crystal  space group  experiment  functional  remark  result
Sb3O4F  P21/c  -  r²SCAN  -  S_vib at 50 K 29.6 J/(mol K); S_vib at 100 K 75.2 J/(mol K); S_vib at 200 K 152.0 J/(mol K); S_vib at 298 K 212.0 J/(mol K); S_vib at 600 K 336.0 J/(mol K); S_vib at 1000 K 434.4 J/(mol K)
LaMg₆Y₃  P2₁/m, no. 11  -  r²SCAN  -  E_above_hull 41 meV atom⁻¹; cohesive energy (E_coh) 2.74 eV/atom; density of states at the Fermi level 0.79 per eV per atom; Sommerfeld parameter γ from the bare DOS at EF 18.6 mJ/(mol K²); ρ 3.34 g/cm³
Ag₅Au₂  C2/c, no. 15  -  r²SCAN  -  E_above_hull 10 meV atom⁻¹; cohesive energy (E_coh) 3.08 eV/atom; density of states at the Fermi level 0.27 per eV per atom; Sommerfeld parameter γ from the bare DOS at EF 4.48 mJ/(mol K²); ρ 12.74 g/cm³; spin-orbit-corrected formation energy per atom -0.050 eV/atom
CaPt₄Tl  F4̄3m, no. 216  -  r²SCAN  -  E_above_hull 0.0 meV atom⁻¹; cohesive energy (E_coh) 5.14 eV/atom; density of states at the Fermi level 0.29 per eV per atom; Sommerfeld parameter γ from the bare DOS at EF 4.08 mJ/(mol K²); ρ 15.27 g/cm³; spin-orbit-corrected formation energy per atom -0.614 eV/atom
Ir  P6₃/mmc, no. 194  Ir (A1, Fm-3m): Sommerfeld coefficient = 3.19 mJ/(mol K²); Ir (Fm-3m): density = 22.6 g/cm³ (300 K); Ir (fcc, Fm-3m): cohesive energy = 7.16 eV per atom (latent heat of sublimation)  r²SCAN  -  E_above_hull 40 meV atom⁻¹; cohesive energy (E_coh) 7.08 eV/atom; density of states at the Fermi level 0.94 per eV per atom; Sommerfeld parameter γ from the bare DOS at EF 2.23 mJ/(mol K²); ρ 22.43 g/cm³; spin-orbit-corrected formation energy per atom 0.040 eV/atom
LaPdAlSi2  I-4m2  -  r²SCAN  -  E_above_hull 16 meV atom⁻¹; cohesive energy (E_coh) 4.98 eV/atom; density of states at the Fermi level 0.24 per eV per atom; Sommerfeld parameter γ from the bare DOS at EF 2.85 mJ/(mol K²); ρ 5.94 g/cm³
Nb4Ni4Si7  I4/mmm  -  r²SCAN  -  isochoric molar heat capacity at 50 K 40 J/(mol K); isochoric molar heat capacity at 100 K 153 J/(mol K); isochoric molar heat capacity at 200 K 280 J/(mol K); isochoric molar heat capacity at 298 K 326 J/(mol K); isochoric molar heat capacity at 600 K 362 J/(mol K); isochoric molar heat capacity at 1000 K 369 J/(mol K)
amorphous 82SiO₂·6P₂O₅·8.7MgO·3.3K₂O  -  -  r2SCAN+rVV10  a learned potential made the glass  vibrational entropy at 300 K 1.82 k_B per atom; zero-point energy 101 meV atom⁻¹
PdGa with In on 5 of 12 Ga sites  -  -  r²SCAN  -  volume change relative to the constituent elements -13.24 %; formation enthalpy ΔHf -0.6113 eV/atom; ΔE vs. competing phases 0.0148 eV/atom
amorphous 50Sc₂O₃·50Y₂O₃  -  -  r2SCAN+rVV10  a learned potential made the glass  vibrational entropy at 300 K 2.36 k_B per atom; zero-point energy 63.5 meV atom⁻¹
Ba2PtInO6  R-3m  -  r²SCAN  -  E_above_hull 35 meV atom⁻¹; cohesive energy (E_coh) 4.83 eV/atom; density of states at the Fermi level 0.48 per eV per atom; Sommerfeld parameter γ from the bare DOS at EF 11.4 mJ/(mol K²); ρ 7.64 g/cm³; spin-orbit-corrected formation energy per atom -1.927 eV/atom
CS₃Sc₈Te₃  R3̄m, no. 166  -  r²SCAN  -  E_above_hull 84 meV atom⁻¹; cohesive energy (E_coh) 5.16 eV/atom; density of states at the Fermi level 0.47 per eV per atom; Sommerfeld parameter γ from the bare DOS at EF 16.5 mJ/(mol K²); ρ 4.33 g/cm³; spin-orbit-corrected formation energy per atom -1.456 eV/atom
Ge₄NbNi₁₅  P4/mmm, no. 123  -  r²SCAN  -  E_above_hull 4 meV atom⁻¹; cohesive energy (E_coh) 4.84 eV/atom; density of states at the Fermi level 0.21 per eV per atom; Sommerfeld parameter γ from the bare DOS at EF 10.0 mJ/(mol K²); ρ 9.34 g/cm³
Co₂La₅Pd  I4/mcm, no. 140  -  r²SCAN  -  E_above_hull 89 meV atom⁻¹; cohesive energy (E_coh) 4.32 eV/atom; density of states at the Fermi level 0.79 per eV per atom; Sommerfeld parameter γ from the bare DOS at EF 14.96 mJ/(mol K²); ρ 7.39 g/cm³
SSe₇Zn₈  F4̄3m, no. 216  -  r²SCAN  -  isochoric molar heat capacity at 50 K 126 J/(mol K); isochoric molar heat capacity at 100 K 258 J/(mol K); isochoric molar heat capacity at 200 K 352 J/(mol K); isochoric molar heat capacity at 298 K 376 J/(mol K); isochoric molar heat capacity at 600 K 394 J/(mol K); isochoric molar heat capacity at 1000 K 397 J/(mol K)
IrNi₄Pt₃  C2/m, no. 12  -  r²SCAN  -  E_above_hull 33 meV atom⁻¹; cohesive energy (E_coh) 5.42 eV/atom; density of states at the Fermi level 0.98 per eV per atom; Sommerfeld parameter γ from the bare DOS at EF 18.48 mJ/(mol K²); ρ 16.17 g/cm³; spin-orbit-corrected formation energy per atom -0.068 eV/atom
FeNi9Ge2  P4/mmm  -  r²SCAN  -  E_above_hull 12 meV atom⁻¹; cohesive energy (E_coh) 4.72 eV/atom; density of states at the Fermi level 0.44 per eV per atom; Sommerfeld parameter γ from the bare DOS at EF 12.5 mJ/(mol K²); ρ 9.18 g/cm³
HfN₂V₂  Immm, no. 71  -  PBEsol+DMFT  -  electronic specific heat coefficient 10.035 mJ/(mol K²)
AgAl₅Ga₄  C2/m, no. 12  -  r²SCAN  -  E_above_hull 75 meV atom⁻¹; cohesive energy (E_coh) 3.15 eV/atom; density of states at the Fermi level 0.31 per eV per atom; Sommerfeld parameter γ from the bare DOS at EF 7.4 mJ/(mol K²); ρ 5.25 g/cm³
Ga₆IrSr  P4/mmm, no. 123  -  r²SCAN  -  E_above_hull 16 meV atom⁻¹; cohesive energy (E_coh) 3.72 eV/atom; density of states at the Fermi level 0.33 per eV per atom; Sommerfeld parameter γ from the bare DOS at EF 6.24 mJ/(mol K²); ρ 7.53 g/cm³; spin-orbit-corrected formation energy per atom -0.468 eV/atom
CoCu₂Mo  P4/mmm, no. 123  -  PBEsol+DMFT  -  electronic specific heat coefficient 21.136 mJ/(mol K²)
FePS  Pmn2₁, no. 31  -  r²SCAN  -  isochoric molar heat capacity at 50 K 3.3 J/(mol K); isochoric molar heat capacity at 100 K 19.8 J/(mol K); isochoric molar heat capacity at 200 K 49.2 J/(mol K); isochoric molar heat capacity at 298 K 61.2 J/(mol K); isochoric molar heat capacity at 600 K 71.1 J/(mol K); isochoric molar heat capacity at 1000 K 73.5 J/(mol K)
SrMnOSe  P21/m  -  r²SCAN  -  S_vib at 50 K 16.8 J/(mol K); S_vib at 100 K 47.2 J/(mol K); S_vib at 200 K 96.0 J/(mol K); S_vib at 298 K 130.4 J/(mol K); S_vib at 600 K 196.0 J/(mol K); S_vib at 1000 K 246.0 J/(mol K)
Ga₂La₈Sb  C2/m, no. 12  -  r²SCAN  -  E_above_hull 77 meV atom⁻¹; cohesive energy (E_coh) 4.10 eV/atom; density of states at the Fermi level 0.96 per eV per atom; Sommerfeld parameter γ from the bare DOS at EF 24.9 mJ/(mol K²); ρ 6.66 g/cm³; spin-orbit-corrected formation energy per atom -0.493 eV/atom